Computed values

When Pb2Sn2Sb2Te in #166 is calculated with DFT-r2SCAN, the intermediate-to-maximum principal plasma frequency ratio is 0.80, the solar absorptance of a flat surface is 26 %, the visible light transmission (VLT) at 10 nm film thickness is 9 %, the plasmonic quality factor −ε_1/ε_2 at 350 nm is 2.22, the R at 350 nm is 80 % and the polarised reflectance contrast ΔR at 350 nm is 3 points.

When La3TlO in #221 is calculated with DFT-r2SCAN, the intermediate-to-maximum principal plasma frequency ratio is 1, the solar absorptance of a flat surface is 42 %, the visible light transmission (VLT) at 200 nm film thickness is 0.00 %, the plasmonic quality factor −ε_1/ε_2 at 555 nm is 0.24, the R at 555 nm is 54 % and the polarised reflectance contrast ΔR at 555 nm is 0 points.

We ran r²SCAN+rVV10 on Sc3Tc in #194 and found that its intermediate-to-maximum principal plasma frequency ratio is 0.93, its solar absorptance of a flat surface is 38 %, its visible light transmission (VLT) at 10 nm film thickness is 19 %, its plasmonic quality factor −ε_1/ε_2 at 633 nm is 0.17, its R at 633 nm is 61 % and its polarised reflectance contrast ΔR at 633 nm is 1 points.

When Pt2GaSb in #31 is calculated with r²SCAN+rVV10, the intermediate-to-maximum principal plasma frequency ratio is 0.95, the solar absorptance of a flat surface is 43 %, the visible light transmission (VLT) at 10 nm film thickness is 19 %, the plasmonic quality factor −ε_1/ε_2 at 633 nm is 0.00, the R at 633 nm is 54 % and the polarised reflectance contrast ΔR at 633 nm is 9 points.

We ran DFT-r2SCAN on La3Al2I4 in P-3m1 and found that its intermediate-to-maximum principal plasma frequency ratio is 1, its solar absorptance of a flat surface is 70 %, its visible light transmission (VLT) at 200 nm film thickness is 1 %, its plasmonic quality factor −ε_1/ε_2 at 555 nm is 0.00, its R at 555 nm is 22 % and its polarised reflectance contrast ΔR at 555 nm is 2 points.

When Hf5BN4 in #87 is calculated with DFT-r2SCAN, the intermediate-to-maximum principal plasma frequency ratio is 0.82, the solar absorptance of a flat surface is 35 %, the visible light transmission (VLT) at 10 nm film thickness is 64 %, the plasmonic quality factor −ε_1/ε_2 at 633 nm is 1.27, the R at 633 nm is 64 % and the polarised reflectance contrast ΔR at 633 nm is 5 points.

We ran DFT-r2SCAN on Sc5O in C2/c and found that its intermediate-to-maximum principal plasma frequency ratio is 0.80, its solar absorptance of a flat surface is 48 %, its visible light transmission (VLT) at 200 nm film thickness is 0.00 %, its plasmonic quality factor −ε_1/ε_2 at 555 nm is 0.05, its R at 555 nm is 49 % and its polarised reflectance contrast ΔR at 555 nm is 4 points.